crystal, symmetry, functional, Gutzwiller mass enhancement m*/m, Sommerfeld coefficient γ per formula unit in the Gutzwiller approximation [mJ/(mol K²)], RMS local magnetic moment along one axis on the most magnetic site (Gutzwiller approximation) [μB]
MgPd₈Sn₂, #71, r2SCAN+Gutzwiller, 1.01, 6.5, 0.56